Calculated properties

crystal	symmetry	method	remark	magnetic moment [μB per formula unit]
monoclinic O16 Si1 Ti5 Zn4	Cm	r2SCANh	-	0.00
tetragonal Ag2 Gd3 Ni1	P4/mmm	DFT-PBEsol	another spin order may be lower	21.58
monoclinic Cd1 Mg2 Se5 Zn2	C2	DFT-r2SCAN	-	0.00
cubic Mg1 S1	F-43m	HSE06+D3	-	0.00
Ta5Nb5B7C3	Amm2	DFT-PBE	-	0.00
rhombohedral In2 La4 Mg1	R-3m	DFT-r2SCAN	-	0.00
Ni4VW3O16	P2	DFT-r2SCAN	-	0.00
paracostibite (CoSbS)	-	r2SCAN+rVV10	-	0.00